r2SCAN gives Ga2GeSe (I-42d) a largest Pockels coefficient of 4.84 pm/V, a largest n3r of 208 pm/V and a largest n3r over the permittivity along the field of 13.0 pm/V.

r2SCAN gives orthorhombic TbBS3 (Pna21, no. 33) an electron effective mass of 2.20 m_e.

r2SCAN gives orthorhombic gallium(II) sulfide (GaS) (Pnnm, no. 58) a density of 3.70 g/cm³, an energy above competing phases of 66 meV/atom and a cohesive energy of 3.61 eV/atom. As measured, GaS (hexagonal (lamellar), P63/mmc) has a density of 3.86 g/cm³.

r2SCAN+rVV10 with HSE06 band edges gives Fm-3m Li2Se(110) on F-43m ZnTe(110) a valence offset (film less substrate) of -1.47 eV and a conduction offset (film less substrate) of 0.174 eV.